Simulation summary

Ga2MgO6Si in P-6m2
functional: r2SCAN+D3(BJ)
unit cell volume: 98.86 Å³
number of atoms in the cell: 10

Ba7Bi3O2 in I4/mmm
functional: r2SCAN+rVV10
unit cell volume: 835.0 Å³
number of atoms in the cell: 24
volume per atom: 34.79 Å³

IPb2Pt in R-3m
functional: DFT (r2SCAN)
unit-cell volume (hexagonal axes, Z = 3): 358.2 Å³
volume per atom: 29.85 Å³

ordered In0.5GaAl0.5O3 in R3
functional: MACE-MPA-0 (machine-learned potential)
conventional cell volume (hexagonal axes): 310.6 Å³
number of atoms in the cell: 30

HfLi2P2 in P-3m1
functional: DFT (r2SCAN)
cell volume (Z = 1): 83.85 Å³
volume per atom: 16.77 Å³

AgK2P in Cmcm
functional: DFT (r2SCAN)
volume of the unit cell (16 atoms): 449.7 Å³

3R-ZrCl2 in R3m
functional: MACE-MPA-0 (a learned potential that was trained on PBE), at its own relaxed structure and not DFT's
unit cell volume (hexagonal axes, Z = 3): 225.5 Å³
volume per atom: 25.05 Å³

ordered BaS0.5Se0.5 in R3m
functional: BLYP
cell volume V (hexagonal axes): 442.8 Å³
number of atoms in the cell: 12

Y8FeSb3Te2Se2 in C2/m
functional: DFT (PBEsol)
unit cell volume: 845.5 Å³
number of atoms in the cell: 32

Fe2VO5 in C2/c
functional: r2SCAN+U
conventional cell volume: 328.6 Å³
number of formula units Z: 4

Bi2CaHf3Pt4Sc2Sn3Te in P-4m2
functional: DFT (r2SCAN)
unit cell volume: 383.2 Å³
number of formula units Z: 1

Al3Pt in Pm-3m
functional: MACE-MPA-0 (machine-learned potential)
cell volume V (4 atoms): 59.01 Å³
volume per atom: 14.75 Å³

Hf4GeAs in P4/mcc
functional: DFT (r2SCAN)
cell volume V (12 atoms): 229.0 Å³

As4Pd2Pt2Zr3 in Fmm2
functional: DFT (PBEsol)
cell volume (Z = 4): 886.0 Å³

AtFeO2Sb in P2_1/m
functional: r2SCAN+rVV10
unit cell volume (Z = 2): 216.3 Å³
volume per atom: 21.63 Å³

ordered Sr0.5Ca0.5Al2O4 in F-43m
functional: MACE-MPA-0 (machine-learned potential)
cell volume V: 646.2 Å³
number of atoms in the cell: 56